DFT results

Task: estimate the r2SCAN result for Sr$_4$Se$_3$S (#123).
Answer: r2SCAN band gap without spin-orbit coupling 2.65 eV

Q: What does r2SCAN give for Cd$_4$OS$_3$ (#31)?
A: The electron DOS effective mass is 0.14 m0, the effective density of states at the conduction band edge at 300 K is 1.4e+18 cm⁻³, the energy difference between the first and second conduction bands is 1.57 eV, the hole effective mass is 1.2 m0, the m$_h$* (DOS) is 1.5 m0 and the valence-band effective DOS at 300 K is 4.7e+19 cm⁻³.